Simulation summary

When substitutional Sb on Ge or Si sites at the Si₀.₅Ge₀.₅/Si(110) interface (1.19×10¹⁴ atoms/cm²) is calculated with HSE06 (remark: the alloy is an ordered stand-in), the relative energy when substituting for Si in the bulk-like region of Si (main interface site = 0) is -0.02 eV, the E_rel (substitutional, Si atomic layer 3, main interface site = 0) is 0.00 eV, the relative energy E_rel at the germanium site in the 1st atomic plane of Si₀.₅Ge₀.₅ (main interface site taken as zero) is 0.00 eV and the ΔE (substituting for Ge in bulk Si₀.₅Ge₀.₅, relative to the main interface site) is 0.01 eV.
We ran HSE06 on interfacial nitrogen impurity on silicon lattice sites, Ti₅Si₃(0001) on Si(111) (1.95×10¹⁴ atoms/cm²) (remark: another sort of site lies lower; the contact is strongly strained; a lone dopant may differ; an idealized interface; the same calculation in r2SCAN failed its lab check) and found that its relative energy when substituting for Si in the bulk-like region of Si (main interface site = 0) is 4.18 eV, its E_rel (substitutional, Si atomic layer 3, main interface site = 0) is 3.41 eV, its energy for Si-site substitution in the second Ti₅Si₃ atomic layer with respect to the main interfacial site is 0.00 eV, its energy difference, interfacial interstitial minus principal interface site is -0.98 eV and its ΔE (substituting for Si in bulk Ti₅Si₃, relative to the main interface site) is 4.00 eV.
We ran HSE06 on Pd_Ti at the C49-TiSi₂(131)/Si(111) interface (1.3×10¹⁴ atoms/cm²) (remark: another sort of site lies lower; a nearly equal site gives another shift; an idealized interface; the same calculation in r2SCAN failed its lab check) and found that its relative energy when substituting for Si in the first Si atomic layer (main interface site = 0) is -0.32 eV, its relative energy of the impurity substituting for Ti in the first C49-TiSi₂ atomic layer, referenced to the main interface site is -0.02 eV and its energy cost of moving the impurity from the main interface site to a substitutional Ti site in the bulk of C49-TiSi₂ is 1.81 eV.
When substitutional C on Ge or Si sites at the Si₀.₅Ge₀.₅/Si(110) interface (1.19×10¹⁴ atoms/cm²) is calculated with HSE06 (remark: the alloy is an ordered stand-in), the relative energy when substituting for Si in the bulk-like region of Si (main interface site = 0) is 0.09 eV, the energy for Si-site substitution in the second atomic layer of Si with respect to the main interfacial site is 0.03 eV, the relative energy when substituting for Si in the first Si atomic layer (main interface site = 0) is 0.00 eV and the ΔE (substituting for Ge in bulk Si₀.₅Ge₀.₅, relative to the main interface site) is 0.12 eV.
We ran HSE06 on B in place of Si at the interface of Pt2Si(001) on Si(001) (1.69×10¹⁴ per cm²) (remark: the contact is strongly strained; an idealized interface; the same calculation in r2SCAN failed its lab check) and found that its relative energy when substituting for Si in the bulk-like region of Si (main interface site = 0) is 0.57 eV, its E_rel (substitutional, Si atomic layer 3, main interface site = 0) is 0.11 eV, its relative energy when substituting for Si in the first Si atomic layer (main interface site = 0) is 0.00 eV and its ΔE (substituting for Si in bulk Pt₂Si, relative to the main interface site) is 1.28 eV.
When Na as an interstitial at the interface of SiO2 on Si0.5Ge0.5(001) (1.62×10¹⁴ per cm²) is calculated with HSE06 (remark: a nearly equal site gives another shift; energies inside the insulator are largely the cost of charging the slab; a lone dopant may differ; an idealized interface; this method failed its lab check), the ΔE (interstitial in Si₀.₅Ge₀.₅ interior minus main interface site) is 1.88 eV and the energy difference, interfacial interstitial minus principal interface site is 0.00 eV.
When Te in place of Si at the interface of NiSi(001) on Si(001) (1.12×10¹⁴ per cm²) is calculated with r2SCAN (remark: a nearly equal site gives another shift; the contact is strongly strained; an idealized interface; this method failed its lab check), the ΔE (substituting for Si in bulk NiSi, relative to the main interface site) is 2.26 eV.
We ran HSE06 on interfacial silicon impurity on germanium lattice sites, Y₃Ge₅(0001) on Ge(111) (1.2×10¹⁴ atoms/cm²) (remark: an idealized interface; the same calculation in r2SCAN failed its lab check) and found that its relative energy when substituting for Ge in the bulk-like region of Ge (main interface site = 0) is 0.01 eV, its E_rel (substitutional, Ge atomic layer 3, main interface site = 0) is 0.00 eV, its energy for Ge-site substitution in the second atomic layer of Ge with respect to the main interfacial site is 0.02 eV and its ΔE (substituting for Ge in bulk Y₃Ge₅, relative to the main interface site) is 0.01 eV.
When substitutional As on Ge or Si sites at the Si₀.₇₅Ge₀.₂₅/Si(001) interface (1.69×10¹⁴ atoms/cm²) is calculated with r2SCAN (remark: the alloy is an ordered stand-in), the relative energy when substituting for Si in the bulk-like region of Si (main interface site = 0) is 0.01 eV, the energy for Si-site substitution in the sixth atomic plane of Si with respect to the main interfacial site is 0.01 eV, the E_rel (substitutional, Si atomic layer 3, main interface site = 0) is 0.00 eV, the energy for Si-site substitution in the second atomic layer of Si with respect to the main interfacial site is 0.00 eV, the relative energy when substituting for Si in the first Si atomic layer (main interface site = 0) is 0.04 eV and the energy for Ge-site substitution in the second Si₀.₇₅Ge₀.₂₅ atomic layer with respect to the main interfacial site is 0.01 eV.
We ran r2SCAN on Mg in place of Ga or In at the interface of In0.25Ga0.75N on GaN(0001) (2.85×10¹⁴ per cm²) and found that its ΔE (substituting for Ga in bulk In₀.₂₅Ga₀.₇₅N, relative to the main interface site) is -0.02 eV and its ΔE (substituting for In in bulk In₀.₂₅Ga₀.₇₅N, relative to the main interface site) is -0.02 eV.